First-principles data

compound; space group; case; method; remark; result; expt.
K3SnTe3; P21/c; -; r2SCAN+rVV10; -; "formation energy relative to the convex hull 0.0 meV per atom; cohesion energy 2.95 eV/atom; theoretical density 3.71 g/cc; formation energy with SOC -0.982 eV/atom"; K3SnTe3 (monoclinic): density 3.66 g/cm³ (X-ray density)
Mg4TiAg; P4/mmm; -; r2SCAN+rVV10; -; average volume per atom 19.4 Å³ per atom; -
V3Ru3Si2; R3m; -; DFT (r2SCAN); -; "V 3d partial density of states at the Fermi level per eV per V atom 0.69; Ru 4d partial density of states at the Fermi level per eV per Ru atom 0.33; Si 3p partial density of states at the Fermi level per eV per Si atom 0.039"; -
Cs2KBi2Cl9; P321; -; r2SCAN+rVV10; -; "K quadrupolar coupling magnitude 1.25 MHz; highest nuclear quadrupole resonance frequency of potassium 0.626 MHz; electric field gradient V_zz at Bi -5.96 ×10²¹ V/m²; η of the EFG at Bi 0.00; Bi quadrupolar coupling magnitude 60.8 MHz; highest nuclear quadrupole resonance frequency of bismuth 10.1 MHz"; -
alpha-gallium(III) nitride; -; complex formed by a carbon substitutional on gallium and a germanium substitutional on gallium; DFT (r2SCAN); -; pair binding energy ((C_{Ga}-Ge_{Ga})^2+ formed from C_{Ga}^+ + Ge_{Ga}^+, > 0 is attractive) -0.14 eV; -
Cu2ZnSiTe2S2; C2; -; r2SCAN+SOC; The undoped crystal's own electrons and holes change the coefficient by 10 μV/K or more up to 10¹⁸ per cm³ at 900 K, and the second set's often at heavier doping and lower temperature too. Those values hang on the gap, and on giving electrons and holes the same relaxation time. r2SCAN usually makes a gap too narrow. HSE06 gives these bands a gap of 1.66 eV; "undoped thermopower at 600 K with ∇T along the direction of best electrical conduction -558 uV/K; undoped thermopower at 900 K with ∇T along the direction of best electrical conduction -381 uV/K; intrinsic Seebeck coefficient along the second most conductive axis at 600 K -582 uV/K; intrinsic Seebeck coefficient along the second most conductive axis at 900 K -405 uV/K; Seebeck coefficient S of the undoped material at 600 K along the principal axis of lowest conductivity -566 uV/K; Seebeck coefficient S of the undoped material at 900 K along the principal axis of lowest conductivity -374 uV/K"; -
In3Ta3O6(BO3)2; P-62m; -; hybrid DFT (HSE06); -; "theoretical E_g^dir 2.44 eV; theoretical energy gap including spin-orbit interaction 2.19 eV; theoretical smallest direct gap including spin–orbit coupling (SOC) 2.42 eV"; -
MgPd4Au; Cmmm; -; DFT (r2SCAN); -; bulk modulus B_0 154 GPa; -
La8Ir4In; C2/m; -; DFT (r2SCAN); -; "mean Bader basin volume V_Bader of La 27.8 Å3; mean Bader basin volume V_Bader of Ir 33.1 Å3; mean Bader basin volume V_Bader of In 48.8 Å3"; -
Hg2Cd3SeS4; I-4m2; -; r2SCAN+rVV10; -; "G 13.7 GPa; Young modulus 38.1 GPa; Poisson's ratio 0.39; theoretical density 6.06 g/cc; hydrostatic bulk modulus 59.2 GPa; universal anisotropy 1.3"; -
CaF2-type nickel disilicide; -; biaxially strained by +0.75% in the (110) plane; DFT-PBEsol; -; lowest optical phonon frequency at Γ (imaginary shown as negative) 299.5 cm⁻¹; -
Ti2PtSi2; P4/mbm; -; WC; -; N(E) within ~0.2 eV of E_F 0.616 states/eV per atom; -
RuAl3; P42/mnm; (111) surface; r2SCAN+rVV10; may be polar; γ_surf 1.89 J/m²; -
K3BN2; P21/c; without spin polarization; DFT (r2SCAN); -; average volume per atom 19.4 Å³ per atom; -
RbKAuSb; P21/m; Cs substituting for Rb, 1 in 8; M11; -; "theoretical widest DOS gap near the Fermi level E_F 5.745 eV; theoretical energy of the lowest unoccupied state relative to the highest occupied state 5.745 eV"; -
(10-10)-oriented Ga6SbAs5 surface; P31m; t_film = 12.1 Å; DFT (r2SCAN); -; "mean nearest-neighbour (NN) spacing 2.448 Å; distance between the top and bottom atomic planes of the slab 10.63 Å; separation of the closest pair of atoms 2.389 Å"; -
rock salt magnesia; -; complex formed by a nitrogen substitutional on oxygen and a hydrogen interstitial; DFT (r2SCAN); N_O–H_i(+4) may not be converged; metastable transition level (4+/3+) above E_v -0.85 eV; -
BaInSn; Imm2; -; DFT (r2SCAN); -; "average QTAIM charge of Ba 1.23 e; average QTAIM charge of In -0.25 e; average QTAIM charge of Sn -0.97 e"; -
a-In2O3-ZnO-Al2O3 (44.2 mol% In2O3 and 10.9 mol% Al2O3, balance ZnO); -; -; r2SCAN+rVV10; "a learned potential made the glass; this method failed its lab check; its conductivities tend to be low"; "Allen-Feldman thermal conductivity at 100 K 0.446 W/(m K); Allen-Feldman thermal conductivity at 150 K 0.584 W/(m K); Allen-Feldman thermal conductivity at 200 K 0.678 W/(m K); Allen-Feldman thermal conductivity at 250 K 0.741 W/(m K); Allen-Feldman thermal conductivity at 400 K 0.837 W/(m K); Allen-Feldman thermal conductivity at 500 K 0.866 W/(m K)"; -
CuSbO3F; P-1; -; r2SCAN+U; -; "Neel temperature 8.4 K; mean-field critical temperature 29 K; T_CW -39 K; energy width of the spin-wave spectrum 14 meV; largest spin-wave velocity 6.8 km/s; lowest spin-wave speed c_min 1.3 km/s"; -
Sr2AgBiO6; P21/c; -; DFT (r2SCAN); -; "formation energy relative to the convex hull 46 meV per atom; cohesion energy 4.26 eV/atom; theoretical density 6.52 g/cc; formation energy with SOC -1.642 eV/atom"; -
Hf4TlGaN2; P-6m2; -; hybrid DFT (HSE06); doubtful: it includes the strain energy of another functional's geometry; formation energy -1.13 eV/atom; -
In4SnTe7; Pmn21; -; r2SCAN+rVV10; -; "second-order elastic constant C44 6.9 GPa; second-order elastic constant C55 7.0 GPa; second-order elastic constant C66 6.1 GPa"; -
NaV3O6(SO4)2; R32; -; DFT (r2SCAN); -; r2SCAN E_g w/o SOC 2.25 eV; -